Computed values

| formula | space group | theory | remark | result |
|---|---|---|---|---|
| antiperovskite Ni3CdN | - | r²SCAN+rVV10 | - | total spin moment per formula unit 0.00 μB |
| trigonal intermetallic MoZn2Al5 | No. 143 | r²SCAN | - | magnetic moment 0.00 μB per formula unit |
| cubic rhodium indium telluride (Rh3In5Te2) | No. 217 | PBEsol | - | magnetic moment 0.00 μB per formula unit |
| orthorhombic PrSiB3 | No. 65 | PBE | 4f moments left out | magnetic moment 0.00 μB per formula unit |
| Co8Pt | I4/mmm | r²SCAN | - | total magnetic moment 15.51 μB/formula unit |
| tetragonal intermetallic Ti4VBi2 | No. 140 | r²SCAN | - | magnetic moment 0.00 μB/formula unit |
| hexagonal intermetallic Hf3Zr2Ga3 | No. 193 | r²SCAN | - | magnetic moment per formula unit 1.11 μB |
| monoclinic Pm29CdN29S | No. 12 | r²SCAN | 4f moments left out | magnetic moment 0.00 μB/formula unit |
| orthorhombic BaLaO2Br | No. 63 | r²SCAN+D3 | - | total spin moment per formula unit 0.00 μB |
| LaAgOS | P4/nmm | r²SCANh | - | net moment 0.00 μB/formula unit |
| rhombohedral strontium gold phosphide (Sr2AuP) | No. 166 | r²SCAN+rVV10 | - | total spin moment per formula unit 0.00 μB |
| cubic intermetallic Ir7Al | No. 225 | r²SCAN | - | magnetic moment 0.00 μB per formula unit |